DFT results

Q: What does HISS give for P substituting for Te in Sr2OTe in P4/nmm (1 in 8)?
A: The theoretical HOMO-LUMO energy gap ΔEHL is 1.579 eV and the net μ_spin per cell is 1 Bohr magnetons.

Q: What does r2SCAN+U give for CrLiO₄Pd in Imma?
A: The formation energy relative to the convex hull is 0.0 meV/atom and the volumetric mass density is 5.17 g/cm³.

Q: What does r2SCAN+rVV10 shifted to the HSE06 gap give for Rb2PbRhCl8 in P-1?
A: The theoretical optical absorption onset relative to Eg is 0.11 eV, the direct absorption edge (α = 10 μm⁻¹) is 0.87 eV, the direct absorption coefficient at 589 nm is 2.8 per μm and the photovoltaic efficiency limit of a 0.5 μm film from direct optical transitions is 20.1 %.

Q: What does r2SCAN+U give for Ga₂MnMoO₆ in C2/c (at 600 K)?
A: The 100 × F_cubic/F_harmonic at classical thermal displacements is 23, the percent of heat-carrying phonon scattering due to four-phonon processes is 8 and the percent of lattice heat conduction due to interband phonon tunneling is 12.

Q: What does LDA give for Al₂N₅Sc₂Y in R3m (remark: doubtful: the gap is so narrow that the bands may be crossed or inverted)?
A: The theoretical direct band gap is 0.959 eV.

Task: estimate the r2SCAN result for a neutral O vacancy in CaAlTaO5 in C2/c (site 8f at 0.19 0.44 0.91, O-rich).
Answer: ΔEf 6.55 eV

Task: estimate the HSE06 result for O interstitial at the 7-fold CoSi₂(001)/Si(001) interface (1.69×10¹⁴ per cm²) (remark: another sort of site lies lower; a lone dopant may differ; an idealized interface; the same calculation in r2SCAN failed its lab check).
Answer: change in the conduction-band Schottky barrier with dopant segregation (doped − undoped) 0.04 eV

Q: What does r2SCAN give for γ-CuTi in P4/nmm?
A: The ħω_p,a is 4.6 eV and the c-axis plasma frequency is 3.7 eV.

Task: estimate the HSE06+D3(BJ) result for C₄H₁₆Cl₆N₂Pt in Immm (-0.8% uniaxial strain along [100]).
Answer: theoretical direct band gap 3.575 eV

Q: What does r2SCAN+rVV10 give for K2Pa2Se5 in Cmce?
A: The magnitude of the spin contribution to the protactinium magnetic moment in the presence of SOC is 0.77 Bohr magnetons and the spin contribution to the total magnetic moment with SOC is 1.85 μB per formula unit.

Task: estimate the HSE06 result for AgCa₂P₃Zn₂ in P6₃/mmc.
Answer: theoretical smallest valence-to-conduction band separation at the same k-point 0.31 eV, theoretical Eg^SOC 0.31 eV and theoretical direct gap Eg,dir with spin-orbit coupling included 0.31 eV

Q: What does r2SCAN give for IrNTi₂ in R3̄m?
A: The electric field gradient Vzz at Ti is -0.86 ×10²¹ V/m², the ηQ(Ti) is 0.00, the abs(CQ) for Ti is 5.13 MHz, the highest NQR transition frequency for Ti is 1.10 MHz, the electric field gradient Vzz at N is 0.13 ×10²¹ V/m² and the ηQ(N) is 0.00.

Task: estimate the r2SCAN result for MgS₃Zn₂ in Cmc2₁ (at 600 K).
Answer: lattice component of thermal conductivity (κl) 6.9 W m⁻¹ K⁻¹, phonon thermal conductivity of the isotopically pure crystal 7.0 W m⁻¹ K⁻¹, κ_lat (grain size 100 nm) 3.5 W m⁻¹ K⁻¹, lattice heat diffusivity 3.5 mm²/s, ρc_v 1.95 MJ/(m³ K) and heat-capacity-weighted phonon–phonon linewidth in per cent of frequency 3.1

Task: estimate the r2SCAN result for MgZn3(CO3)4 in R-3.
Answer: static dielectric constant ε0 8.8

Q: What does r2SCAN give for Al₃SnY₂ in Pmm2?
A: The V/N is 23.0 Å³/atom.

Task: estimate the strained cells' stresses (r2SCAN) result for Sr3AlO4F in I4/mcm.
Answer: longitudinal elastic modulus (AMSET input) 182 GPa

Q: What does r2SCAN give for O₇Tb₂Tc₂ in Fd3̄m (remark: 4f moments left out)?
A: The largest atomic magnetic moment is 1.70 Bohr magnetons, the magnetization is 0.00 T and the energetic preference for ferromagnetism over the lowest-lying alternative ordering is -51 meV per magnetic atom.

Task: estimate the r2SCAN+U result for CoCr₄MgO₈ in I4̄m2.
Answer: abs(CQ) for Co 4.61 MHz, highest NQR transition frequency for Co 0.983 MHz, electric field gradient Vzz at Cr -1.01 ×10²¹ V/m², ηQ(Cr) 0.54, abs(CQ) for Cr 3.66 MHz and highest NQR transition frequency for Cr 1.92 MHz

Q: What does r2SCAN+rVV10 give for Ac₂O₂Sn in I4/mmm?
A: The magnitude of the spin contribution to the tin magnetic moment in the presence of SOC is 0.38 Bohr magnetons.

Task: estimate the MACE-MPA-0 (machine-learned potential) result for a neutral rhodium antisite on the magnesium site in FeMgPtRh in F4̄3m (32-atom cell, from the pure elements).
Answer: ΔEf 1.86 eV

Task: estimate the r2SCAN result for the (101̄0) face of BiO₃Y in R3c.
Answer: surface energy 0.95 J/m2

Task: estimate the the study of adsorption in HSE06+D4 (starting from r2SCAN's structures) result for the (115) face of B₁₀Rh₁₄Sr₅ in Fmmm.
Answer: CO adsorption energy (HSE06+D4) -2.30 eV

Q: What does r2SCAN give for Al₄Au₃Ca₂Pt₃ in Cmmm?
A: The highest zone-center phonon frequency of the computed cell is 387.0 cm^-1.

Q: What does HSE06 give for Al₅HfRh₆ in Cmmm (remark: doubtful: it includes the strain energy of another functional's geometry)?
A: The E_form is -1.30 eV atom⁻¹.